## InSbF$_{4}$ (P2$_{1}$/c, No. 14)
HSE06 results
theoretical minimum direct band gap: 3.90 eV
theoretical band gap with SOC: 3.80 eV
theoretical lowest direct energy gap with spin–orbit effects: 3.88 eV